With r2SCAN with spin–orbit coupling, we obtain for InMgCuTe3 (Cm) (remark: The undoped crystal's own electrons and holes change the coefficient by 10 μV/K or more up to 10¹⁸ per cm³ at 900 K, and the second set's often at heavier doping and lower temperature too. Those values hang on the gap, and on giving electrons and holes the same relaxation time. r2SCAN usually makes a gap too narrow. HSE06 gives these bands a gap of 1.24 eV) a undoped conductivity over relaxation time (best conducting, 600 K) of 0.0027 ×10¹⁸ per Ω m s, a undoped conductivity over relaxation time (best conducting, 900 K) of 0.073 ×10¹⁸ per Ω m s, a undoped conductivity over relaxation time (second, 600 K) of 0.0018 ×10¹⁸ per Ω m s, a undoped conductivity over relaxation time (second, 900 K) of 0.042 ×10¹⁸ per Ω m s, a undoped conductivity over relaxation time (third, 600 K) of 0.0013 ×10¹⁸ per Ω m s and a undoped conductivity over relaxation time (third, 900 K) of 0.029 ×10¹⁸ per Ω m s.